## Sn$_{4}$GeTe$_{5}$ (#139)
DFT-PBEsol results
cell volume V: 601.9 Å³
number of formula units Z: 2

## TiPd$_{2}$Zn (#225)
DFT-r2SCAN results
cell volume V: 235.4 Å³
number of atoms in the cell: 16
volume per atom: 14.71 Å³

## Pt$_{3}$Pd$_{6}$TlCd$_{2}$ (#12)
DFT-PBEsol results
cell volume V: 378.8 Å³
number of atoms in the cell: 24

## Li$_{3}$RhAl$_{2}$ (#38)
DFT-r2SCAN results
cell volume V: 169.0 Å³
number of formula units Z: 2

## Ti$_{8}$TaNb$_{2}$ (#12)
DFT-r2SCAN results
cell volume V: 386.3 Å³
number of atoms in the cell: 22
volume per atom: 17.56 Å³

## zirconium diantimonide (ZrSb$_{2}$) (#129)
DFT-PBEsol results
cell volume V (Z = 2): 142.7 Å³

## ruthenium sesquisilicide (Ru$_{2}$Si$_{3}$) (#139)
rev-vdW-DF2 results
cell volume V: 130.6 Å³
number of formula units Z: 2
volume per atom: 13.06 Å³

## YNiAl (#189)
vdW-DF3-opt2 results
cell volume V (9 atoms): 161.0 Å³